DFT results

compound & space group & theory & result \\
\hline
scheelite MoRaO4 & - & r²SCAN & shortest Mo–O distance 1.77 Å; shortest Ra–O distance 2.84 Å \\
GaCdLi3 & No. 11 & r²SCAN & shortest Li–Ga distance 2.65 Å; nearest-neighbour spacing d(Li–Li) 2.71 Å; shortest Li–Cd distance 2.76 Å \\